Computed values

At the r²SCAN level, Sc₃CoSn₂ (Pnma) shows a density of states at the Fermi level with spin-orbit coupling of 0.41 per eV per atom.
At the r²SCAN level, ZrAg₄ (I4/m) shows an unscreened Drude plasma energy of 3.33 eV, a lowest of the three principal unscreened plasma energies of 2.83 eV, a lowest plasmon energy ħω_pl of 9.74 eV, a plasmonic quality factor −ε1/ε2 at 633 nm of 0.24, a solar absorptance of an opaque sample of 43 % and a visible light transmittance of a 10 nm film of 27 %.
According to r²SCAN+U, FeIrO₅ (P1̄) has a mean atomic volume of 11.3 Å3/atom.
At the r²SCAN level, Mg2ZrSnN4 (P2/m) shows a direction-averaged hole mass mh (harmonic mean) of 0.768 m_0.
At the r²SCAN level, Sc₃Hf₅P₈ (R3̄m) shows an interband imaginary permittivity ε″ at 3 eV of 10 and an interband imaginary permittivity ε″ at 5 eV of 9.9.
At the a learned potential level, Si0.77La0.23O1.302N0.389 glass shows a density of 3.545 g/cm3, a number density of 71.936 atoms/nm³ and a mean cation coordination number of 4.693.
According to r²SCAN, Sr4GaAl (P4/mmm) has a real permittivity ε′ at 633 nm of -7.7 and an imaginary permittivity ε″ at 633 nm of 8.2.
According to r²SCAN, Mg₄Pd₅Sn₆ (R3m) has an average net Bader charge per Mg atom of 1.58 e, an average net Bader charge per Pd atom of -1.41 e and an average net Bader charge per Sn atom of 0.12 e.
At the r²SCAN level, a-Co₇₈Zr₁₅B₇ (at.%) (remark: a learned potential made the glass) shows a harmonic specific heat at 500 K of 0.398 J g⁻¹ K⁻¹ and a harmonic specific heat at 600 K of 0.402 J g⁻¹ K⁻¹.
According to r²SCAN, La₃Mg₃IrAu₂ (P6̄2m) has a density of states at the Fermi level with spin-orbit coupling of 0.82 per eV per atom.
At the TASK level, CsCl-type caesium iodide (lattice parameters and atomic positions from r2SCAN+rVV10) shows a calculated band gap of 6.18 eV. When it is measured, the band gap is 6.1 eV (300 K, Tl-activated scintillator).
At the HSE level, the (11-20) surface of MgBe2Zn2S5 (R3m) (7.3 Å film) shows an average distance from each atom to its closest neighbor of 2.177 angstrom, a slab thickness between the outermost nuclei of 6.192 angstrom and a closest atom–atom distance of 2.009 angstrom.